Simulation summary

[r2SCAN] (001)-oriented KBa2O surface (Cmme, orthorhombic) (remark: on (001), N next to Ba, H to Ba and K): r2SCAN final-state (FS) energy of NH3 split into neighbouring adsorbates = -1.54 eV